First-principles data

Calculations on the (111) surface of HfTaO3N (P21) with r2SCAN yield a surface energy of 1.5 J m-2.

Calculations on the (001) face of CuIn3P2S2 (P-4m2) (a half-occupied layer of Cu termination above S) with r2SCAN yield a surface energy of 0.3 J m-2.

With r2SCAN, we obtain for the (100) face of PtAg7 (Fm-3m) a surface energy of 1.1 J m-2.

With r2SCAN, we obtain for the (-311) face of NiHf15O32 (P1) (spin polarisation off) (remark: may be polar) a surface energy of 1.4 J m-2.

Calculations on the (010) face of Y2Ru (Pnma) with r2SCAN yield a surface energy of 1.1 J m-2.

With r2SCAN, we obtain for the (100) face of Y2Zn (Pnma) a surface energy of 1.2 J m-2.

With r2SCAN, we obtain for the (101) face of YNb2Al4 (I4/mmm) (a half-occupied layer of Y termination above Nb) a surface energy of 1.9 J m-2.

Calculations on the (10-1) face of ZnN2O2F4 (P2_1/c) with r2SCAN+rVV10 yield a surface energy of 0.3 J m-2.

Calculations on the (20-1) face of α-Hf2O(PO4)2 (O termination above O and P) with r2SCAN yield a surface energy of 0.8 J m-2.

Calculations on the (101) face of Sr8CoBi3N3 (P4/mmm) with r2SCAN+rVV10 yield a surface energy of 0.9 J m-2.

Calculations on the (320) face of orthorhombic BeSiN2 with r2SCAN+rVV10 (remark: may be polar) yield a surface energy of 3.0 J m-2.

With r2SCAN, we obtain for the (530) face of LaCo2Al3 (Cmcm) a surface energy of 1.7 J m-2.

With EAM (force field), we obtain for the (100) face of PdAuAg (C2) (film thickness 4.6 Å) a surface energy of 1.1 J m-2.

With r2SCAN, we obtain for the (100) face of C15 GdAl2 (a half-occupied layer of Al termination above Gd) a surface energy of 1.4 J m-2.

With HSE06, we obtain for the (010) face of Au3Ge2 (P-1) (film thickness 5.3 Å) (remark: doubtful: it includes the strain energy of another functional's geometry) a surface energy of 0.5 J m-2.

Calculations on the (110) face of Ta2O5 (Pmmn) with r2SCAN yield a surface energy of 0.8 J m-2.